First-principles data

| Formula | Symmetry | Case | Method | Remark | Result |
|---|---|---|---|---|---|
| Bi2Rb3Cs3 | No. 156 | - | r2SCAN-L | doubtful: the gap is so narrow that the bands may be crossed or inverted | calculated band gap 0.06 eV |
| pyrochlore Ir2Pr2O7 | - | - | DFT (r2SCAN) | 4f levels left out | calculated band gap 0.00 eV |
| IrRu5 | No. 189 | - | DFT (r2SCAN) | - | elastic constant (C11) 624 GPa; elastic constant (C12) 204 GPa; elastic constant (C13) 194 GPa; elastic constant (C33) 701 GPa; elastic constant (C44) 189 GPa |
| RuScLaBaSiO3 | No. 129 | (001) surface plane | DFT-PBEsol | - | surface energy 0.60 J/m2 |
| P-3m1 CaMg2Sb2(10-11) on Fm-3m MgO(100) | - | - | r2SCAN+rVV10 with HSE06 band edges | - | valence offset (film less substrate) 2.92 eV; conduction offset (film less substrate) -2.60 eV |
| LuCu6O8Br | Fm-3m | - | hybrid DFT (HSE06) | - | calculated band gap 0.00 eV |
| C6H2CdN2O4 | No. 14 | - | r2SCAN+rVV10 | - | electron mass (along b) 1.5 m_e |
| Ag5Ba6Ge | No. 71 | - | DFT (r2SCAN) | - | permittivity at 633 nm (ε1) 1.1; permittivity at 633 nm (ε2) 7.1 |